Simulation summary

When BN in F-43m is calculated with MACE-MPA-0+D3(BJ) (machine-learned potential), the cell volume V is 47.24 Å³ and the number of formula units Z is 4. We ran r2SCAN on NaBeN in Pnma and found that its cell volume V is 137.3 Å³ and its number of formula units Z is 4. When pyrochlore In2Ir2O7 is calculated with HSE06, the cell volume V (88 atoms) is 991.9 Å³. When CoZn3 in I4/mmm is calculated with r2SCAN, the cell volume V is 101.8 Å³ and the number of formula units Z is 2.